Computed values

compound & symmetry & system & functional & remark & result \\
\hline
rhombohedral Fe2P3O12 & R-3c & - & r2SCAN+U & - & magnetic moment at the Fe site 4.07 Bohr magnetons \\
rhombohedral ZnCd4O5 & R3m & - & DFT-r2SCAN & - & electric field gradient Vzz at Zn -2.38 ×10²¹ V/m²; Zn-site field-gradient asymmetry parameter 0.00; absolute value of eQV_zz/h at the zinc nucleus 7.02 MHz; highest-frequency Zn NQR line 2.11 MHz \\
orthorhombic GaRuMg & Amm2 & - & DFT-r2SCAN & - & shear modulus G 71.6 GPa; Young's modulus (Y) 182 GPa; Poisson's ratio 0.27; mass per unit volume 7.31 g/cm³; bulk modulus −V(∂P/∂V) 134 GPa; A^U 0.44 \\
orthorhombic Sc4Cu3Te8 & Imm2 & - & r2SCAN+rVV10 & - & bare plasma frequency ωpl 2.28 eV; rms Fermi velocity ⟨v_F²⟩^(1/2) 4.75 ×10⁵ m/s; ρ0λ product 47.1 ×10⁻¹⁶ Ω m²; smallest principal plasma frequency 2.22 eV; plasma frequency along the direction where it is highest 2.39 eV; product of resistivity and electron mean free path along the most favourable axis 43.1 ×10⁻¹⁶ Ω m² \\
RuZnSn4 & I4/mcm & neutral Ru-on-Zn antisite, 24-atom cell, from the pure elements & DFT-HSE06 & doubtful: it includes the strain energy of another functional's geometry & formation enthalpy 0.3 eV \\
orthorhombic chromium monoboride & - & boron 1s core state, reference: ZrB2, in space group 191 & DFT-r2SCAN & - & binding energy below the Fermi energy 187.68 eV; BE shift -0.22 eV; core-level shift excluding final-state screening -0.10 eV; relaxation contribution to the binding energy shift -0.12 eV \\
trigonal SnHf2SSe5 & P3m1 & +1% biaxial strain in the (0001) plane & r2SCAN+D3(BJ) & - & V/N 25 A^3/atom \\
monoclinic InMg2AgS4 & Cm & - & r2SCAN+rVV10 & - & E_f -1.1 eV per atom \\
tetragonal Pt2Li5Si & P-4m2 & - & DFT-r2SCAN & - & density of states at the Fermi level with spin-orbit coupling 0.26 per eV per atom; cohesive energy with SOC 3.44 eV per atom \\
monoclinic Pd2ScAl2 & C2/m & - & DFT-PBEsol & without LO-TO splitting & top zone-centre optical mode 353 cm^-1 \\
orthorhombic PtPdS2 & Pmmm & - & HSE06 with spin–orbit coupling & - & thermopower of the undoped material at 600 K assuming DOS-proportional scattering -576 μV/K; thermopower of the undoped material at 900 K assuming DOS-proportional scattering -415 μV/K \\
V4MoMn3 & P4/mmm & - & DFT-r2SCAN & - & maximum spin moment within an atomic sphere 2.76 Bohr magnetons \\